Simulation summary

Sc₂NbNi₉ (No. 123); DFT-r2SCAN; unit cell volume: 146.9 Å³; number of formula units Z: 1; volume per atom: 12.24 Å³
antiperovskite MgCo3C (Pm-3m); DFT-r2SCAN; unit-cell volume (5 atoms): 53.45 Å³
Mo₄Pd₃Pt₅ (No. 5); DFT-PBEsol; unit-cell volume (Z = 2): 353.9 Å³
K₂CuNbS₄ (No. 70); r2SCAN-L; conventional cell volume (Z = 8): 1672 Å³
In₁₄AlSb₃As₁₂ (No. 82); DFT-HSE06; unit-cell volume: 1754 Å³; number of formula units Z: 2; volume per atom: 29.24 Å³
CoB (Pnma); SevenNet-0 (machine-learned potential); unit cell volume (Z = 4): 61.88 Å³; volume per atom: 7.734 Å³
ScZrCoCu (No. 216); DFT-r2SCAN; unit cell volume (16 atoms): 265.1 Å³
IrAsSe (P213); N12; cell volume V (12 atoms): 207.3 Å³; volume per atom: 17.27 Å³
BaFeH₈ (No. 119); DFT-r2SCAN; unit cell volume: 185.4 Å³; number of atoms in the cell: 20
TaNb2Pt3 (P4/mmm); MACE-MPA-0 (machine-learned potential); cell volume (Z = 1): 98.65 Å³; volume per atom: 16.44 Å³
Ba2Au5In3 (P-4m2); DFT-r2SCAN; unit cell volume: 261.7 Å³; number of atoms in the cell: 10
MgRh2AgB (P4/mmm); DFT-HSE06; unit cell volume (5 atoms): 70.71 Å³
cobalt monoselenide (No. 194); DFT-PBEsol; unit cell volume: 55.69 Å³; number of atoms in the cell: 4
Dy₂MgHfO₆ (No. 14); DFT-r2SCAN; unit-cell volume (Z = 2): 240.8 Å³
4H-carborundum (No. 186); DFT-PBE; volume of the conventional unit cell: 84.37 Å³; number of formula units Z: 4
TiPt₄Al₃ (No. 51); DFT-r2SCAN; cell volume V (16 atoms): 235.4 Å³
LiLaSn₂O₆ (No. 25); DFT (LDA); cell volume V: 129.5 Å³; number of atoms in the cell: 10
CsAg₅Bi₂ (No. 156); PET-MAD-S 1.6 (machine-learned potential); volume of the conventional unit cell (Z = 1): 229.9 Å³; volume per atom: 28.74 Å³
In₂TeSeH₂ (No. 187); DFT-r2SCAN; unit cell volume: 109.4 Å³; number of atoms in the cell: 6; volume per atom: 18.24 Å³
Be5Al3B4 (P-43m); DFT-PBE; unit-cell volume (Z = 1): 116.3 Å³
bcc elemental tantalum; rSCAN; unit cell volume: 36.07 Å³; number of atoms in the cell: 2; volume per atom: 18.04 Å³
Sc3Zr (P21/m); DFT-r2SCAN; cell volume V: 195.9 Å³; number of atoms in the cell: 8
CoFe (P21/m); DFT-PBE; unit-cell volume (Z = 2): 45.86 Å³; volume per atom: 11.46 Å³
hexagonal GST225; rev-vdW-DF2; volume of the unit cell (Z = 1): 271.3 Å³